Within r²SCAN+rVV10, Au (110) grown on SrP (10-10) (remark: this method failed a lab check: work of separation) is found to have a work per unit area to separate the interface into two free surfaces of 2.08 J/m².
Na2BaSi2O6 [P2_1] was studied in r2SCAN, where its electron–LO-phonon coupling constant αe equals 3.21, its polaron binding energy E_pol (electron) equals 158 meV, its polaron mass for electrons equals 0.91 m₀ and its effective longitudinal optical phonon frequency equals 47 meV.
Within r²SCAN with HSE06 band edges, Mo on Sb's site in CsSbF6 [R-3] is found to have a no. of unpaired e⁻ (charge +1) of 0.00, a no. of unpaired e⁻ (charge 0) of 1 and a no. of unpaired e⁻ (charge -1) of 2.
PbTeO3 [C2/c] was studied in r2SCAN, where its Bader volume averaged over Pb sites equals 23.8 Å3, its Bader volume averaged over Te sites equals 19.7 Å3 and its Bader volume averaged over O sites equals 15.8 Å3.
K3LuGe2O7 [P6_3/mmc] was studied in r2SCAN, where its in-plane (ab) electron effective mass equals 0.54 m₀ and its me* along c equals 0.46 m₀.
intermetallic YMg2Ga4 [C2/c] was studied in RPBE, where its RPBE adsorption energy of H equals -0.22 eV.
Within r²SCAN shifted to the HSE06 gap, ordered Na2AuAs0.5P0.5 [Amm2] is found to have a long-wavelength index of refraction of 3.43, an ion-clamped dielectric constant of 11.8, an optical constant n at 589 nm of 2.67, an optical anisotropy Δn in the long-wavelength limit of 1.584, a refractive-index anisotropy at 589 nm of 2.277 and a direct absorption edge (α = 1 μm⁻¹) of 1.07 eV.
Within r²SCAN + SOC, AgNiSnS4 (silver nickel tin sulfide) [Imma] is found to have a spin-only magnetisation of 0.08 T.
La2PdCu3P4 (lanthanum palladium copper phosphide) [P-4m2] was studied in r2SCAN, where its centroid of the occupied Cu 3d PDOS (EF = 0) equals -3.66 eV, its P 3p PDOS per atom integrated over occupied states equals 3.8 and its centroid of the occupied P 3p PDOS (EF = 0) equals -3.86 eV.
Mg3S2Te [Immm] was studied in PET-OMAD-S (machine-learned potential), where its Hill shear modulus equals 39.69 GPa, its isotropic Young's modulus in the Voigt–Reuss–Hill (VRH) scheme equals 98.78 GPa, its VRH Poisson's ratio equals 0.244, its longitudinal sound velocity vl (polycrystalline) equals 5.689 km s⁻¹, its S-wave velocity of the polycrystalline material equals 3.308 km s⁻¹ and its Debye temperature ΘD from the average sound velocity equals 401.3 K.
The (011) surface of LiHSO4 [P21/c] (ending in HO over O) was studied in r²SCAN+rVV10, where its displacement of surface oxygen atoms away from the middle of the slab equals -0.26 Å and its displacement of surface hydrogen atoms away from the middle of the slab equals -0.18 Å.
Within r²SCAN+rVV10, TlPbAsF6 [P3] is found to have a shortest As–F bond length of 1.80 Å, a shortest Pb–F bond length of 2.33 Å and a shortest Tl–F bond length of 2.60 Å.
Within r2SCAN, Sr2Pd4SnAs3 (strontium palladium tin arsenide) [P-4m2] is found to have a Pd 4d PDOS per atom integrated over occupied states of 9.3, a centroid of the occupied Pd 4d PDOS (EF = 0) of -3.28 eV, a Sn 5s PDOS per atom integrated over occupied states of 1.5, a centroid of the occupied Sn 5s PDOS (EF = 0) of -7.38 eV, a Sn 5p PDOS per atom integrated over occupied states of 2.7 and a centroid of the occupied Sn 5p PDOS (EF = 0) of -3.16 eV.
Within r2SCAN, AuRh2Se4 [Fd-3m] is found to have a reflection dip wavelength λ_dip of 650 nm and a R_min at the reflectivity dip of 41 %.
Within r2SCAN, Sr2AgGe (strontium silver germanide) [Fm-3m] is found to have a real part of the dielectric constant at a wavelength of 633 nm of 0.66 and an imaginary relative permittivity (2nk) at 633 nm of 16.
BaPtAuSb2 (barium platinum gold antimonide) [P2_1/m] was studied in r²SCAN+rVV10, where its ħω_p (intraband, unscreened) equals 3.99 eV, its smallest eigenvalue of the unscreened plasma frequency tensor equals 2.88 eV, its lowest plasmon excitation energy equals 12.17 eV, its solar absorptance at zero transmittance equals 45 %, its visible light transmittance of a 10 nm film equals 34 % and its bandwidth of hyperbolic dispersion equals 0.00 eV.
Within PET-OMAD-S (machine-learned potential), ordered Cs0.5Rb0.5CaAs0.5Sb0.5 [P4mm] (remark: without LO-TO splitting) is found to have a highest phonon wavenumber at q = 0 (without LO–TO splitting) of 207 cm⁻¹.
Within r2SCAN, NaBiCr2O8 (sodium bismuth chromium oxide) [I-4m2] is found to have an in-plane (ab) hole effective mass of 4.5 m₀ and a hole effective mass along the c axis of 9.7 m₀.
intermetallic MnFe3Al2 [Cmmm] was studied in r2SCAN, where its volume-specific absorption cross-section σ_abs/V of a small sphere in H₂O (400–700 nm) equals 18 μm²/μm³ and its volume-specific absorption cross-section σ_abs/V of a small sphere in H₂O (700–1350 nm) equals 4.6 μm²/μm³.
Within rVV10, SnHgSe2 (tin mercury selenide) [P6_3mc] (remark: without LO-TO splitting) is found to have a highest phonon wavenumber at q = 0 (without LO–TO splitting) of 178 cm⁻¹.
Within r2SCAN, intermetallic Au6Bi5 [Cmmm] is found to have a CIELAB lightness of 87, an a* of -1, a CIE 1976 b* coordinate of 3 and a C* (CIELAB color) of 3.
Within r²SCAN+U, Cu2Co3O8 (copper cobalt oxide) [P-1] is found to have a formation energy of -0.90 eV atom⁻¹.
Within r2SCAN, SrPdZn2Si (strontium palladium zinc silicide) [Imm2] is found to have a formation energy of -0.49 eV atom⁻¹.
Ag3VTe4 [P-43m] (+2% biaxial strain in the (110) plane) was studied in PET-OMat-S (machine-learned potential), where its cell volume per atom equals 35.0 A^3/atom.